NaCl-type HoN by r2SCAN + spin-orbit coupling (remark: The undoped crystal's own electrons and holes change the coefficient by 10 μV/K or more up to 10¹⁹ per cm³ at 600 K and up to 10²⁰ at 900 K, and the second set's often at heavier doping and lower temperature too. Those values, of which some even have their sign reversed, hang on the gap, and on giving electrons and holes the same relaxation time. r2SCAN usually makes a gap too narrow. In the DFT code and without spin-orbit coupling, HSE06 gives these bands a gap of 0.89 eV) -> intrinsic conductivity per unit relaxation time (σ/τ) at T = 300 K 0.0016 ×10¹⁸ per Ω m s, intrinsic conductivity per unit relaxation time (σ/τ) at T = 600 K 0.19 ×10¹⁸ per Ω m s, intrinsic conductivity per unit relaxation time (σ/τ) at T = 900 K 1.3 ×10¹⁸ per Ω m s
HfZrB3 (Cmcm, orthorhombic) by DFT (r2SCAN) -> formation energy per atom -0.95 eV/atom
Zr2CuSb3 (P-4m2, tetragonal) by DFT-PBEsol -> formation energy per atom -0.52 eV/atom
Ba3NpF10 (Cmcm, orthorhombic) by r2SCAN+U -> magnitude of the Np spin magnetic moment with spin-orbit coupling 2.46 μB, net spin moment μS from a spin-orbit calculation 2.87 μB per formula unit
WMo2SnS8 (Pm), sheet, 1 layer by r2SCAN+D3(BJ) -> cleavage energy 0.39 J/m2
corundum Al2O3, interstitial Si diffusion, q=0 by hybrid DFT (HSE06) (remark: this method missed its lab check) -> (0 0 1) in-plane migration barrier 2.21 eV
SrV3O8 (C2/m, monoclinic) by r2SCAN+U shifted to the HSE06 gap -> refractive index in the long-wavelength limit 2.06, optical dielectric constant 4.23, n(589 nm) 2.13, birefringence Δn at long wavelengths 0.062, optical birefringence at 589 nm 0.087, photon energy at which the direct absorption coefficient reaches 1 μm⁻¹ 2.75 eV
Fe2(TeO3)Cl2 (P2_1/m, monoclinic) by r2SCAN+U+rVV10 shifted to the HSE06 gap -> refractive index in the long-wavelength limit 2.02, optical dielectric constant 4.08, n(589 nm) 2.08, birefringence Δn at long wavelengths 0.140, optical birefringence at 589 nm 0.163, Abbe value 22
La5Zn2Si (I4/mcm, tetragonal) by DFT (r2SCAN) -> formation energy per atom -0.36 eV/atom
MnPd6Cu2 (C2/m, monoclinic) by DFT (r2SCAN) -> net magnetization 0.48 T, spin polarization at the Fermi level -11 %
RbAmPo2 (R-3m, rhombohedral) by r2SCAN+rVV10 -> EFG Vzz (Rb) -2.60 ×10²¹ V/m², Rb quadrupolar asymmetry parameter ηQ 0.00, absolute value of eQV_zz/h at the rubidium nucleus 8.38 MHz, highest NQR transition frequency for Rb 4.19 MHz, EFG Vzz (Po) 3.66 ×10²¹ V/m², Po quadrupolar asymmetry parameter ηQ 0.00
KTlCdCl4 (P2_1/m, monoclinic) by r2SCAN+rVV10 -> average Bader charge of K 0.86 e, average Bader charge of Tl 0.78 e, average Bader charge of Cd 1.12 e, average Bader charge of Cl -0.69 e
SiC (P63mc), at 600 K by DFT (r2SCAN) -> median mean free path of heat carriers 160 nm, median group velocity of heat-carrying phonons 6.6 km s⁻¹, median τph (heat carriers) 14 ps
LiSbO3 (Pnna, orthorhombic), holes by HSE06 + spin-orbit coupling -> 900 K Seebeck coefficient when doped to 1e+18 carriers per cubic centimeter 777 μV/K, 900 K Seebeck coefficient when doped to 1e+19 carriers per cubic centimeter 579 μV/K, 900 K Seebeck coefficient when doped to 1e+20 carriers per cubic centimeter 381 μV/K, 900 K Seebeck coefficient when doped to 1e+21 carriers per cubic centimeter 190 μV/K
RbKNaSb (P-3m1, trigonal), Bi(Sb), site fraction 1/8 by AM05 (remark: doubtful: it includes the strain energy of another functional's geometry) -> ΔE_sub 0.17 eV
Hf4ZrS9Te (P3m1, trigonal) by rVV10 -> compression modulus 38 GPa
C7H3NO4Zn (Pna2_1, orthorhombic) by hybrid DFT (HSE06) -> calculated energy gap 4.64 eV
SnPb3Se2Te2 (Fmm2, orthorhombic) by DFT (r2SCAN) -> formation energy referenced to the Pmm2 phases of Pb2SeTe and Sn2SeTe -0.783 meV per atom
ordered In0.75Al0.25N (Pm, monoclinic), V(In)× (site 6 of 6), 32-atom cell, μi = μi(pure element) by hybrid DFT (HSE06) -> energy of formation 6.23 eV
ordered Ga0.125Al0.875N(021) slab (Cm, monoclinic), Al4N4 termination above GaAl3N4 and, on the other side, GaAl3N4 termination above Al4N4 by DFT (r2SCAN) -> mean E_surf 2.34 J/m2, ESS − EV (filled surface states) 0.44 eV, depth of empty surface states below the conduction band minimum 1.03 eV, mean surface stress (fxx + fyy)/2 (tension positive) -1.8 N/m
O3-NaRhO2, Na(Rh), in the growth limit that most favours this defect by r2SCAN with HSE06 band edges -> ΔEf(q = -2) with the Fermi energy at the VBM 3.23 eV
Al3AsSe3 (Cm, monoclinic) by r2SCAN+rVV10 -> effective mass of holes in the b direction 0.36 m_0, mh at 4° to [100] 2.9 m_0, effective mass of holes at 4° to the ab-plane normal 15 m_0
CaPt2Ga2 (I4/mmm, tetragonal) by DFT (r2SCAN) -> absolute value of eQV_zz/h at the gallium nucleus 6.78 MHz, highest NQR transition frequency for Ga 3.39 MHz
Li2AlH5 (Cmcm, orthorhombic) by hybrid DFT (HSE06) -> calculated energy gap 4.06 eV